First-principles data

According to DFT (LDA), ZrSe2 (Fm-3m, cubic) has a volume of the unit cell (Z = 4) of 272.8 Å³.
According to DFT-r2SCAN, MoCoGe (F-43m) has a cell volume V of 175.7 Å³ and a number of atoms in the cell of 12.
At the DFT-r2SCAN level, CuCr2O4 (I41md) shows a unit-cell volume (Z = 4) of 281.1 Å³.
According to DFT-r2SCAN, SnTl2GeP4 (Fmm2, orthorhombic) has a cell volume of 803.8 Å³ and a number of formula units Z of 4.
According to MACE-MPA-0 (machine-learned potential), HgO (R3m, rhombohedral) (remark: doubtful: it relaxed to a cell whose proportions differ from the given one's by over 8%) has a unit cell volume (hexagonal axes, 30 atoms) of 560.3 Å³.
According to DFT-r2SCAN, Rb2NaMnF6 (I4/mmm, tetragonal) has a volume of the unit cell (20 atoms) of 300.2 Å³ and a volume per atom of 15.01 Å³.
At the SCAN+rVV10 level, CaCdO2 (P4/mmm) shows a unit cell volume of 53.26 Å³ and a number of formula units Z of 1.
According to DFT-r2SCAN, LuPbH (P-6m2, hexagonal) has a volume of the conventional unit cell (3 atoms) of 56.13 Å³.
At the HISS+SOC level, TaWZr2C4 (P2/m, monoclinic) shows a cell volume V of 91.82 Å³, a number of atoms in the cell of 8 and a volume per atom of 11.48 Å³.
At the DFT (LDA) level, Cd3STe2 (Cm, monoclinic) shows a unit cell volume (Z = 4) of 723.3 Å³.
At the DFT (LDA) level, Li2PbGeCl6 (R3, rhombohedral) shows a unit cell volume (hexagonal axes) of 638.7 Å³ and a number of formula units Z of 3.
At the DFT-r2SCAN level, YMn2Ga5 (I4/mmm, tetragonal) shows a unit cell volume (Z = 2) of 267.0 Å³.
At the LAK level, Al4NP2As (P-4m2, tetragonal) shows a conventional cell volume of 145.5 Å³ and a number of atoms in the cell of 8.
According to rigid-ion Morse (force field), tetragonal SrSnO3 (I4/mcm) has a unit cell volume (20 atoms) of 267.6 Å³.
At the DFT-r2SCAN level, Fe3SnGe (R-3m, rhombohedral) shows a unit cell volume (hexagonal axes, 30 atoms) of 458.7 Å³ and a volume per atom of 15.29 Å³.
According to DFT-PBE, ZrCrGe2 (Immm, orthorhombic) has a unit cell volume of 770.9 Å³, a number of atoms in the cell of 48 and a volume per atom of 16.06 Å³.
According to rVV10, LaBi2O4Cl (P4/mmm) has a cell volume V (Z = 1) of 146.3 Å³.
At the DFT-r2SCAN level, NbWO5Br (P2_1, monoclinic) shows a unit cell volume (Z = 2) of 270.9 Å³.
At the SevenNet-0 (machine-learned potential) level, α-cristobalite SiO2 (P41212) shows a unit-cell volume of 184.4 Å³ and a number of atoms in the cell of 12.
According to DFT-PBEsol, CdGeSi2O7 (C2, monoclinic) has a unit cell volume of 240.3 Å³ and a number of formula units Z of 2.
According to DFT-HSE06, SrAl2S4 (I422) has a unit cell volume of 331.4 Å³, a number of atoms in the cell of 14 and a volume per atom of 23.67 Å³.
According to DFT-r2SCAN, Ce5Cu19P12 (P31m, trigonal) has a unit cell volume of 544.7 Å³ and a number of atoms in the cell of 36.
At the PET-OMat-S+D3(BJ) (machine-learned potential) level, InAl5As6 (C222, orthorhombic) shows a cell volume V (Z = 2) of 566.7 Å³.
At the r2SCAN+rVV10 level, VN (Fm-3m, cubic) shows a cell volume V (8 atoms) of 69.10 Å³.
According to vdW-DF2, TiAu2 (I4/mmm, tetragonal) has a unit cell volume (6 atoms) of 113.8 Å³.
According to PET-MAD-S 1.6 (machine-learned potential), lonsdaleite (C) (P6_3/mmc, hexagonal) has a volume of the unit cell of 22.61 Å³, a number of atoms in the cell of 4 and a volume per atom of 5.652 Å³.
At the DFT-r2SCAN level, Yb5Ge3 (P6_3/mcm, hexagonal) shows a cell volume (16 atoms) of 413.0 Å³ and a volume per atom of 25.81 Å³.
At the DFT-r2SCAN level, Mn7GeN2 (P4/mmm, tetragonal) shows a unit-cell volume (10 atoms) of 126.5 Å³.
At the SevenNet-l3i5 (machine-learned potential) level, Ba2TmCu3O6 (P4/mmm, tetragonal) shows a cell volume of 181.4 Å³ and a number of formula units Z of 1.
At the DFT-PBEsol level, Ti3AlC2 MAX phase shows a unit cell volume (12 atoms) of 149.2 Å³.
At the r2SCAN+U+rVV10 level, CsSrVBr6 (P312, trigonal) shows a unit cell volume (9 atoms) of 358.0 Å³.
According to DFT-HSE06, BaCaPF (P4/nmm, tetragonal) has a unit cell volume of 207.6 Å³ and a number of formula units Z of 2.